Bi2W3O10(TeO3)2 (No. 15) was studied in r2SCAN, where its highest LO frequency of the IR-active modes equals 968 cm-1.
Within r2SCAN+U and HSE06, LiMoP2O7 (P21) is found to have a highest LO frequency of the IR-active modes of 1249 cm-1.
Within PBEsol+U, La2CuPdO6 (No. 14) is found to have a highest LO frequency of the IR-active modes of 624 cm-1.
Ag2MnF6 (P42/mnm) was studied in r2SCAN+U and HSE06 (remark: has imaginary modes), where its highest LO frequency of the IR-active modes equals 638 cm-1.
YScO3 (R-3) was studied in r2SCAN, where its highest LO frequency of the IR-active modes equals 676 cm-1.
Within r2SCAN, SrLa2Ta2N6 (No. 139) is found to have a highest LO frequency of the IR-active modes of 844 cm-1.
PdF2 (P21/c) was studied in r2SCAN and r2SCAN+rVV10, where its highest LO frequency of the IR-active modes equals 577 cm-1.
La3MoO6 (R-3) was studied in r2SCAN+U and HSE06, where its highest LO frequency of the IR-active modes equals 586 cm-1.
LiMnAsO4 (lithium manganese arsenate) (No. 62) was studied in r2SCAN+U and HSE06, where its highest LO frequency of the IR-active modes equals 901 cm-1.
half-Heusler HfRhSb was studied in r2SCAN, where its highest LO frequency of the IR-active modes equals 236 cm-1.
CuMnO3 (No. 2) was studied in PBEsol+U, where its highest LO frequency of the IR-active modes equals 681 cm-1.
C12H10Br2FeN2O6 (No. 14) was studied in r2SCAN+rVV10 and HSE06, where its highest LO frequency of the IR-active modes equals 3436 cm-1.
Within r2SCAN+rVV10 and HSE06, AgTa2F12 (P-1) is found to have a highest LO frequency of the IR-active modes of 740 cm-1.
Within r2SCAN, CaAgScSe3 (No. 11) is found to have a highest LO frequency of the IR-active modes of 272 cm-1.
Y2NiTiO6 (No. 14) was studied in r2SCAN+U and HSE06, where its highest LO frequency of the IR-active modes equals 716 cm-1.
Mn6OF11 (Cm) was studied in r2SCAN+U and HSE06, where its highest LO frequency of the IR-active modes equals 600 cm-1.